Sr₃Fe₂PdO₉ (space group P3̄m1, trigonal)
functional: r2SCAN+U
shear modulus G: 86.4 GPa
Young's modulus (Y): 219 GPa
negative ratio of transverse to axial strain: 0.27
density: 5.91 g/cm3
bulk modulus of elasticity: 158 GPa
A^U: 0.03

GaNbO₄ (gallium niobate) (space group C2/m, monoclinic)
functional: r²SCAN
nearest-neighbour Nb–O distance: 1.80 Å
nearest-neighbour Ga–O distance: 1.89 Å

ZnZr8N4 (space group I4/m)
functional: r²SCAN
absolute value of eQV_zz/h at the nitrogen nucleus: 0.267 MHz
highest-frequency N NQR line: 0.229 MHz

(0 0 1) LiTbO₂ surface (space group Pnma, orthorhombic), outermost layer Li, subsurface half a layer of O, O and Tb
functional: r²SCAN
outward displacement of the outermost Li atoms relative to the slab centre: -0.05 Å

Ni₈Pt₆Al (space group P1̄, triclinic)
functional: r²SCAN
DOS at EF: 0.96 per eV per atom

CmTeCl (space group P4/nmm), at 300 K
functional: r2SCAN+rVV10
lattice thermal conductivity: 3.4 W/m-K
kL (no isotope scattering): 3.4 W/m-K
κ_lat (grain size 100 nm): 2.7 W/m-K
lattice thermal diffusivity: 2.2 mm²/s
CV/V: 1.52 MJ/(m³ K)
heat-capacity-weighted anharmonic linewidth (% of frequency): 2.2

MgCdSi₂As₄ (space group I4̄, tetragonal), Li in an interstitial position
functional: a hydrogen-like model (on r2SCAN's band mass)
remark: a hydrogen-like estimate
donor level below the CBM (DD-RSH-CAM): 0.03 eV
DD-RSH-CAM energy separation between the deepest defect level and the nearer of the VBM and CBM: 0.03 eV

Pd₂Au₃Ga₂ (space group C2/m, monoclinic)
functional: r²SCAN
shear modulus G: 18.5 GPa
Young's modulus (Y): 52.8 GPa
negative ratio of transverse to axial strain: 0.43
density: 13.9 g/cm3
bulk modulus of elasticity: 118 GPa
A^U: 10

Pb₄CdTeSe₄ (space group I4/m, tetragonal)
functional: GFN1-xTB (tight binding)
K0: 55 GPa

C8H14N2O7 (space group P-1)
functional: r2SCAN + spin-orbit coupling
VB spin splitting: 0.00 meV
linear spin-splitting coefficient for holes: 0.00 eV Å
conduction-band spin splitting Δc: 0.00 meV
spin-splitting parameter α of the conduction band: 0.00 eV Å

Li2YO6I (space group R-3), (11-20) surface, 10.3 Å film
functional: PBEsol
surface ionization energy: 6.56 eV

SrPtSn₂ (space group Cmcm, orthorhombic)
functional: r²SCAN
shear modulus G: 25.5 GPa
Young's modulus (Y): 68.1 GPa
negative ratio of transverse to axial strain: 0.33
density: 8.21 g/cm3
bulk modulus of elasticity: 66.8 GPa
A^U: 0.59